Within r2SCAN, D019 Sc3In is found to have a quadrupole coupling size (In) of 12.6 MHz and a highest NQR line (In) of 2.11 MHz.

Within r2SCAN+U, lithium molybdenum oxide (LiMoO2) (#166) is found to have a quadrupole coupling size (Mo) of 0.529 MHz, a highest NQR line (Mo) of 0.152 MHz, a field gradient Vzz (O) of -1.14 ×10²¹ V/m², a field gradient's asymmetry (O) of 0.43, a quadrupole coupling size (O) of 0.706 MHz and a highest NQR line (O) of 0.205 MHz.

Within r2SCAN, yttrium iron nickel carbide (Y2FeNiC) (#123) is found to have a quadrupole coupling size (Ni) of 2.01 MHz, a highest NQR line (Ni) of 1.01 MHz, a field gradient Vzz (C) of -2.41 ×10²¹ V/m² and a field gradient's asymmetry (C) of 0.00.

Sr2ZnGa4Al3 (P-4m2) was studied in r2SCAN, where its quadrupole coupling size (Zn) equals 8.76 MHz and its highest NQR line (Zn) equals 2.63 MHz.

Within r2SCAN, thorium tantalum oxide (Th2Ta6O19) (#193) is found to have a quadrupole coupling size (Ta) of 2386 MHz and a highest NQR line (Ta) of 500 MHz.

Within r2SCAN, BaAu7Ge2 (Cmmm) is found to have a quadrupole coupling size (Ge) of 12.2 MHz and a highest NQR line (Ge) of 1.99 MHz.

Within r2SCAN, intermetallic MgAg3Ga (#14) is found to have a quadrupole coupling size (Ga) of 7.53 MHz and a highest NQR line (Ga) of 4.27 MHz.

Within r2SCAN, magnesium iridium aluminum silicide (Mg2Ir5AlSi2) (#127) is found to have a quadrupole coupling size (Al) of 2.57 MHz, a highest NQR line (Al) of 0.770 MHz and a field gradient Vzz (Si) of -1.87 ×10²¹ V/m².

magnesium molybdenum oxide (MgMo2O5) (#63) was studied in r2SCAN+U, where its quadrupole coupling size (Mo) equals 7.31 MHz and its highest NQR line (Mo) equals 2.18 MHz.

Within r2SCAN, niobium nickel arsenide (Nb5Ni4As4) (#87) is found to have a quadrupole coupling size (As) of 20.0 MHz and a highest NQR line (As) of 11.0 MHz.

Ca3Zn3Te2O12 (Ia-3d) was studied in r2SCAN, where its quadrupole coupling size (O) equals 6.90 MHz and its highest NQR line (O) equals 2.02 MHz.

Within r2SCAN, intermetallic CaPd2Ga (#166) is found to have a quadrupole coupling size (Pd) of 131 MHz, a highest NQR line (Pd) of 39.3 MHz, a field gradient Vzz (Ga) of 10.8 ×10²¹ V/m², a field gradient's asymmetry (Ga) of 0.00, a quadrupole coupling size (Ga) of 44.8 MHz and a highest NQR line (Ga) of 22.4 MHz.

Within r2SCAN, intermetallic La8MgNi2Al (#44) is found to have a quadrupole coupling size (Al) of 1.88 MHz and a highest NQR line (Al) of 0.545 MHz.

C20H14I2N4O2 (#2) was studied in r2SCAN+rVV10, where its quadrupole coupling size (I) equals 2249 MHz and its highest NQR line (I) equals 675 MHz.

Within r2SCAN+rVV10, Mn(O2)F4 (#2) is found to have a quadrupole coupling size (O) of 7.04 MHz and a highest NQR line (O) of 1.93 MHz.

Within r2SCAN, intermetallic Pd6Ga2Al (#136) is found to have a quadrupole coupling size (Al) of 3.97 MHz and a highest NQR line (Al) of 1.19 MHz.

Within r2SCAN+rVV10, potassium lithium tin bromide (KLiSnBr6) (#163) is found to have a quadrupole coupling size (Li) of 0.0079 MHz, a highest NQR line (Li) of 0.0039 MHz, a field gradient Vzz (Sn) of -0.46 ×10²¹ V/m², a field gradient's asymmetry (Sn) of 0.00, a field gradient Vzz (Br) of 37.7 ×10²¹ V/m² and a field gradient's asymmetry (Br) of 0.20.

NiCo8S8 pentlandite was studied in r2SCAN, where its quadrupole coupling size (Co) equals 31.0 MHz and its highest NQR line (Co) equals 6.62 MHz.

copper manganese vanadium sulfide (CuMnVS4) (#74) was studied in r2SCAN, where its quadrupole coupling size (Mn) equals 7.71 MHz, its highest NQR line (Mn) equals 2.21 MHz, its field gradient Vzz (V) equals -4.36 ×10²¹ V/m², its field gradient's asymmetry (V) equals 0.68, its quadrupole coupling size (V) equals 5.48 MHz and its highest NQR line (V) equals 1.12 MHz.

Within r2SCAN+U, ZnCrO(PO4) (C2/c) is found to have a quadrupole coupling size (Cr) of 38.0 MHz, a highest NQR line (Cr) of 19.1 MHz, a field gradient Vzz (P) of 1.65 ×10²¹ V/m² and a field gradient's asymmetry (P) of 0.22.

Within r2SCAN+U+rVV10, CH10Cl3MnNO2 (#14) is found to have a quadrupole coupling size (Mn) of 9.86 MHz, a highest NQR line (Mn) of 2.82 MHz, a field gradient Vzz (C) of 4.13 ×10²¹ V/m² and a field gradient's asymmetry (C) of 0.09.

intermetallic Mg3ZnGa (#12) was studied in r2SCAN, where its quadrupole coupling size (Ga) equals 12.0 MHz and its highest NQR line (Ga) equals 6.41 MHz.

Within r2SCAN+rVV10, Ac3SbN2 (#63) is found to have a quadrupole coupling size (N) of 0.448 MHz and a highest NQR line (N) of 0.368 MHz.

Within r2SCAN+rVV10, rubidium cobalt platinum sulfide (Rb2CoPt2S4) (#12) is found to have a quadrupole coupling size (Co) of 110 MHz, a highest NQR line (Co) of 23.1 MHz, a field gradient Vzz (S) of 5.95 ×10²¹ V/m², a field gradient's asymmetry (S) of 0.98, a quadrupole coupling size (S) of 9.98 MHz and a highest NQR line (S) of 5.73 MHz.

Within r2SCAN, CoGeON (#123) is found to have a quadrupole coupling size (Ge) of 45.6 MHz, a highest NQR line (Ge) of 7.59 MHz, a field gradient Vzz (O) of 3.81 ×10²¹ V/m², a field gradient's asymmetry (O) of 0.24, a quadrupole coupling size (O) of 2.36 MHz and a highest NQR line (O) of 0.699 MHz.

Within r2SCAN, Ra2Fe2OSe2F2 (#139) is found to have a quadrupole coupling size (O) of 3.36 MHz, a highest NQR line (O) of 1.01 MHz, a field gradient Vzz (Se) of -3.13 ×10²¹ V/m², a field gradient's asymmetry (Se) of 0.00, a field gradient Vzz (F) of 1.26 ×10²¹ V/m² and a field gradient's asymmetry (F) of 0.00.

barium gold indium germanide (Ba3AuIn3Ge2) (#189) was studied in r2SCAN, where its quadrupole coupling size (In) equals 104 MHz, its highest NQR line (In) equals 17.2 MHz, its field gradient Vzz (Ge) equals -19.5 ×10²¹ V/m², its field gradient's asymmetry (Ge) equals 0.00, its quadrupole coupling size (Ge) equals 92.6 MHz and its highest NQR line (Ge) equals 15.4 MHz.

Within r2SCAN, magnesium metavanadate (#15) is found to have a quadrupole coupling size (V) of 4.86 MHz and a highest NQR line (V) of 1.03 MHz.

intermetallic VMnAl (#107) was studied in r2SCAN, where its quadrupole coupling size (Mn) equals 8.87 MHz, its highest NQR line (Mn) equals 2.66 MHz, its field gradient Vzz (Al) equals -0.92 ×10²¹ V/m², its field gradient's asymmetry (Al) equals 0.00, its quadrupole coupling size (Al) equals 3.25 MHz and its highest NQR line (Al) equals 0.974 MHz.

Within r2SCAN+rVV10, Ba5Sb2OS (#123) is found to have a quadrupole coupling size (O) of 3.43 MHz, a highest NQR line (O) of 1.03 MHz, a field gradient Vzz (S) of -5.65 ×10²¹ V/m², a field gradient's asymmetry (S) of 0.00, a quadrupole coupling size (S) of 9.48 MHz and a highest NQR line (S) of 4.74 MHz.

Ir3Ga2B (Pmm2) was studied in r2SCAN, where its quadrupole coupling size (B) equals 0.366 MHz and its highest NQR line (B) equals 0.210 MHz.

CaNi4Si2 (P42/mnm) was studied in r2SCAN, where its quadrupole coupling size (Ni) equals 5.38 MHz, its highest NQR line (Ni) equals 3.05 MHz, its field gradient Vzz (Si) equals 2.49 ×10²¹ V/m² and its field gradient's asymmetry (Si) equals 0.30.